DFT results

LiCdCl₃ in C2/m; the RPA on the rivals' mixture (on r²SCAN's orbitals); energy above the rivals' mixture by the RPA 28 meV per atom